Computed values

r2SCAN run on Al3YO6 (C2/c) finished: bulk modulus B0 = 171 GPa
r2SCAN run on AgPtMg2 (P4/mmm) finished: bulk modulus B0 = 91 GPa
r2SCAN run on YCu4Si2 (Cmmm) finished: bulk modulus B0 = 131 GPa
r2SCAN run on TiZn12 (I4/mmm) finished: bulk modulus B0 = 102 GPa
r2SCAN run on La5AlSi2 (I4/mcm) finished: bulk modulus B0 = 45 GPa
r²SCAN+U run on Mn6(PO4)4·H2O (Cc) finished: bulk modulus B0 = 104 GPa
MS2 run on hcp Cd finished: bulk modulus B0 = 59 GPa [lab value: bulk modulus = 46.7 GPa (hcp)]
r²SCAN+rVV10 run on rock salt EuTe finished: bulk modulus B0 = 38 GPa [lab value: bulk modulus = 35.7 GPa (77.6 K)]
PBEsol run on Pt9Cr2Ti (P4/mmm) finished: bulk modulus B0 = 262 GPa
r²SCAN+rVV10 run on Mo3NaSe3 (P6_3/m) finished: bulk modulus B0 = 47 GPa
r2SCAN run on VMg2O4 (C2/m) finished: bulk modulus B0 = 149 GPa
SevenNet-l3i5 (machine-learned potential) run on Ni2SnIn (P4/mmm) finished: bulk modulus B0 = 103 GPa
r²SCAN+rVV10 run on ScY3La3Se8 (R-3m) finished: bulk modulus B0 = 71 GPa
r2SCAN run on CaY2O4 (Cmcm) finished: bulk modulus B0 = 130 GPa
r2SCAN run on Sc6Ta2C7 (Fm-3m) finished: bulk modulus B0 = 187 GPa
PBEsol run on Zr3MoW2Si3 (Amm2) finished: bulk modulus B0 = 197 GPa